1. rhombohedral Ga4AlSb5 (#160), antisite Sb on the Ga sublattice, 3a site at x = 0, y = 0, z = 0, growth conditions giving the lowest defect formation energy: r2SCAN+rVV10 with HSE06 band edges (remark: further charges may be stable) E_f(q = +2, EF = E_VBM) 0.77 eV, E_f(q = +1, EF = E_VBM) 0.99 eV, E_f(q = 0, EF = E_VBM) 1.82 eV
2. non-crystalline 74.2TiO2·18.2Al2O3·7.5Ta2O5: r2SCAN+rVV10 (remark: a learned potential made the glass) harmonic phonon specific heat at 500 K 0.713 J g⁻¹ K⁻¹, harmonic phonon specific heat at 600 K 0.744 J g⁻¹ K⁻¹
3. amorphous Si70Al30 oxynitride with 31% N: r2SCAN+rVV10 (remark: a learned potential made the glass; this method failed its lab check; its conductivities tend to be low) Allen-Feldman thermal conductivity at 100 K 0.484 W/(m·K), Allen-Feldman thermal conductivity at 150 K 0.736 W/(m·K), Allen-Feldman thermal conductivity at 200 K 0.923 W/(m·K), Allen-Feldman thermal conductivity at 250 K 1.06 W/(m·K), Allen-Feldman thermal conductivity at 400 K 1.30 W/(m·K), Allen-Feldman thermal conductivity at 500 K 1.39 W/(m·K)
4. triclinic Na2Ni2USe4 (#2): r2SCAN 3d-projected electron count per Ni site in the occupied bands 8.8, nickel 3d band centre (filled states only, Fermi level at zero) -1.86 eV, 6d-projected electron count per U site in the occupied bands 2.6, 5f-projected electron count per U site in the occupied bands 3.0, uranium 5f band centre (filled states only, Fermi level at zero) -0.83 eV, 4p-projected electron count per Se site in the occupied bands 4.7